Computed values

- Mg₃AuZn₂ (Cmmm, #65): DFT-r2SCAN mean Mg Bader volume 6.1 Å3, mean Au Bader volume 33.0 Å3, mean Zn Bader volume 26.5 Å3